Simulation summary

SnAg$_4$La in F$\bar{4}$3m, #216 was studied in r2SCAN, where its field gradient Vzz (La) equals 0.00 ×10²¹ V/m², its field gradient Vzz (Ag) equals -9.63 ×10²¹ V/m², its field gradient's asymmetry (Ag) equals 0.00 and its field gradient Vzz (Sn) equals 0.00 ×10²¹ V/m².
Within r²SCAN+rVV10, Rb$_2$GeTeSe$_2$ in C2/m, #12 is found to have a field gradient Vzz (Ge) of -8.19 ×10²¹ V/m², a field gradient's asymmetry (Ge) of 0.66, a quadrupole coupling size (Ge) of 38.8 MHz, a highest NQR line (Ge) of 6.24 MHz, a field gradient Vzz (Te) of 68.0 ×10²¹ V/m² and a field gradient's asymmetry (Te) of 0.00.
Within r2SCAN, AuSn2 in R-3m is found to have a field gradient Vzz (Sn) of -8.39 ×10²¹ V/m² and a field gradient's asymmetry (Sn) of 0.00.
Within r2SCAN, Rh$_7$Sr$_2$P$_6$ in P$\bar{4}$2$_1$m, #113 is found to have a field gradient Vzz (Sr) of -1.92 ×10²¹ V/m², a field gradient's asymmetry (Sr) of 0.69, a quadrupole coupling size (Sr) of 14.1 MHz and a highest NQR line (Sr) of 2.27 MHz.
Ru$_2$GeSb in Pmc2$_1$, #26 was studied in r2SCAN, where its field gradient Vzz (Ge) equals -13.7 ×10²¹ V/m², its field gradient's asymmetry (Ge) equals 0.32, its quadrupole coupling size (Ge) equals 64.7 MHz, its highest NQR line (Ge) equals 10.7 MHz, its field gradient Vzz (Sb) equals -16.8 ×10²¹ V/m² and its field gradient's asymmetry (Sb) equals 0.84.
Within r2SCAN, ordered K$_{0.75}$Na$_{0.25}$Si in P2$_1$/c, #14 is found to have a field gradient Vzz (Na) of 1.45 ×10²¹ V/m², a field gradient's asymmetry (Na) of 0.72, a quadrupole coupling size (Na) of 3.65 MHz and a highest NQR line (Na) of 1.97 MHz.
SnIr$_4$Sr$_2$Sb$_3$ in P$\bar{4}$m2, #115 was studied in r2SCAN, where its field gradient Vzz (Sr) equals 2.23 ×10²¹ V/m², its field gradient's asymmetry (Sr) equals 0.38, its quadrupole coupling size (Sr) equals 16.4 MHz, its highest NQR line (Sr) equals 2.70 MHz, its field gradient Vzz (Sn) equals -12.9 ×10²¹ V/m² and its field gradient's asymmetry (Sn) equals 0.00.
Within r2SCAN, BiMg$_5$ in R32, #155 is found to have a field gradient Vzz (Bi) of -7.16 ×10²¹ V/m², a field gradient's asymmetry (Bi) of 0.00, a quadrupole coupling size (Bi) of 73.0 MHz and a highest NQR line (Bi) of 12.2 MHz.
ordered Sc$_{1.5}$Al$_{0.5}$N in P6$_3$/mmc, #194 was studied in r2SCAN, where its field gradient Vzz (Al) equals -5.49 ×10²¹ V/m², its field gradient's asymmetry (Al) equals 0.00, its quadrupole coupling size (Al) equals 19.5 MHz, its highest NQR line (Al) equals 5.84 MHz, its field gradient Vzz (N) equals 0.42 ×10²¹ V/m² and its field gradient's asymmetry (N) equals 0.00.
CoSr$_2$AsN in P4/mmm, #123 was studied in r2SCAN, where its field gradient Vzz (Sr) equals 7.68 ×10²¹ V/m², its field gradient's asymmetry (Sr) equals 0.76, its quadrupole coupling size (Sr) equals 56.7 MHz, its highest NQR line (Sr) equals 8.98 MHz, its field gradient Vzz (Co) equals -7.11 ×10²¹ V/m² and its field gradient's asymmetry (Co) equals 0.00.
AgPbI3 in Cmc21 was studied in r²SCAN+rVV10, where its field gradient Vzz (Ag) equals -1.61 ×10²¹ V/m², its field gradient's asymmetry (Ag) equals 0.41, its field gradient Vzz (Pb) equals -5.53 ×10²¹ V/m² and its field gradient's asymmetry (Pb) equals 0.59.
MgH2 in Pbca was studied in r2SCAN, where its field gradient Vzz (Mg) equals 0.89 ×10²¹ V/m², its field gradient's asymmetry (Mg) equals 0.24, its quadrupole coupling size (Mg) equals 4.28 MHz and its highest NQR line (Mg) equals 1.27 MHz.
Pd$_{12}$TaMg$_3$ in P4/mmm, #123 was studied in r2SCAN, where its field gradient Vzz (Ta) equals -1.90 ×10²¹ V/m², its field gradient's asymmetry (Ta) equals 0.00, its quadrupole coupling size (Ta) equals 146 MHz and its highest NQR line (Ta) equals 31.2 MHz.
MoNiPt in Imm2 was studied in r2SCAN, where its field gradient Vzz (Ni) equals -2.59 ×10²¹ V/m² and its field gradient's asymmetry (Ni) equals 0.72.
LaHfZrN3 in P21/m was studied in r2SCAN, where its field gradient Vzz (La) equals -5.43 ×10²¹ V/m², its field gradient's asymmetry (La) equals 0.71, its quadrupole coupling size (La) equals 27.1 MHz, its highest NQR line (La) equals 5.49 MHz, its field gradient Vzz (Hf) equals -15.2 ×10²¹ V/m² and its field gradient's asymmetry (Hf) equals 0.59.
MgK$_3$Rb$_3$I$_8$ in R$\bar{3}$m, #166 was studied in r²SCAN+rVV10, where its field gradient Vzz (Rb) equals 2.25 ×10²¹ V/m², its field gradient's asymmetry (Rb) equals 0.66, its quadrupole coupling size (Rb) equals 7.25 MHz, its highest NQR line (Rb) equals 3.88 MHz, its field gradient Vzz (K) equals 0.86 ×10²¹ V/m² and its field gradient's asymmetry (K) equals 0.82.
Within r2SCAN, MoW$_2$Ta in Imm2, #44 is found to have a field gradient Vzz (Ta) of 2.97 ×10²¹ V/m², a field gradient's asymmetry (Ta) of 0.40, a quadrupole coupling size (Ta) of 228 MHz, a highest NQR line (Ta) of 48.0 MHz, a field gradient Vzz (Mo) of -1.33 ×10²¹ V/m² and a field gradient's asymmetry (Mo) of 0.38.
CdNa$_6$I$_8$ in Fm$\bar{3}$m, #225 was studied in r²SCAN+rVV10, where its field gradient Vzz (Na) equals 0.074 ×10²¹ V/m², its field gradient's asymmetry (Na) equals 0.61, its quadrupole coupling size (Na) equals 0.187 MHz, its highest NQR line (Na) equals 0.099 MHz and its field gradient Vzz (Cd) equals 0.00 ×10²¹ V/m².
RhAsS in Pca2$_1$, #29 was studied in r2SCAN, where its field gradient Vzz (S) equals 7.21 ×10²¹ V/m², its field gradient's asymmetry (S) equals 0.07, its quadrupole coupling size (S) equals 12.1 MHz and its highest NQR line (S) equals 6.06 MHz.
SnGaCu$_2$Te$_4$ in I$\bar{4}$2m, #121 was studied in r²SCAN+rVV10, where its field gradient Vzz (Cu) equals -0.14 ×10²¹ V/m², its field gradient's asymmetry (Cu) equals 0.00, its quadrupole coupling size (Cu) equals 0.760 MHz, its highest NQR line (Cu) equals 0.380 MHz, its field gradient Vzz (Ga) equals -2.13 ×10²¹ V/m² and its field gradient's asymmetry (Ga) equals 0.00.
GaSc$_3$O$_6$ in R$\bar{3}$, #148 was studied in r2SCAN, where its field gradient Vzz (Sc) equals -3.20 ×10²¹ V/m², its field gradient's asymmetry (Sc) equals 0.55, its quadrupole coupling size (Sc) equals 17.0 MHz and its highest NQR line (Sc) equals 3.53 MHz.
GaW$_2$Si$_3$ in P4mm, #99 was studied in r2SCAN, where its field gradient Vzz (Ga) equals -3.95 ×10²¹ V/m², its field gradient's asymmetry (Ga) equals 0.00, its quadrupole coupling size (Ga) equals 16.3 MHz and its highest NQR line (Ga) equals 8.16 MHz.
In$_2$Pd$_3$Mg in P$\bar{3}$m1, #164 was studied in r2SCAN, where its field gradient Vzz (Mg) equals 0.04 ×10²¹ V/m², its field gradient Vzz (In) equals 0.29 ×10²¹ V/m², its field gradient's asymmetry (In) equals 0.00, its quadrupole coupling size (In) equals 5.33 MHz and its highest NQR line (In) equals 0.888 MHz.
Within r2SCAN, Co$_2$HfY in P4/mmm, #123 is found to have a field gradient Vzz (Co) of -0.11 ×10²¹ V/m², a field gradient's asymmetry (Co) of 0.00, a quadrupole coupling size (Co) of 1.08 MHz and a highest NQR line (Co) of 0.231 MHz.